Calculated properties

Cs2ZnHfTe4 [C2/c, #15] by r²SCAN+rVV10 → unit cell volume 2628 Å³, number of formula units Z 8
TaNbCN [Pmm2, #25] by PET-OMat-S (machine-learned potential) → unit cell volume (Z = 2) 90.60 Å³
Ti3W [Pm-3n, #223] by r²SCAN+SOC → unit cell volume (Z = 2) 132.6 Å³, volume per atom 16.57 Å³
PrB6 (praseodymium hexaboride) [Pm-3m, #221] by r2SCAN meta-GGA → unit cell volume 71.05 Å³, number of formula units Z 1, volume per atom 10.15 Å³
MgIn2Ga [F222, #22] by MACE-MPA-0 (machine-learned potential) → unit cell volume (16 atoms) 373.5 Å³
Sr2Cu2ZnO2Se2 [I4/mmm, #139] by HISS → unit cell volume (Z = 2) 303.1 Å³
LaPtGaN [P4/nmm] by r2SCAN meta-GGA → unit cell volume 141.2 Å³, number of atoms in the cell 8
Cu3TaSeS3 [R3m] by DFT (PBE) → unit cell volume (hexagonal axes, Z = 3) 529.0 Å³
NaAg5F4 [I4mm] by HSE06 hybrid DFT → unit cell volume (20 atoms) 385.6 Å³
Na2PtO2 [P-3m1, #164] by ωB97X → unit cell volume (Z = 1) 85.30 Å³
K2CuV2O8 [P2_1, #4] by r²SCAN+U → unit cell volume 404.0 Å³, number of atoms in the cell 26
SnSiGe2 [P-4m2] by DFT (PBE) → unit cell volume 102.8 Å³, number of formula units Z 1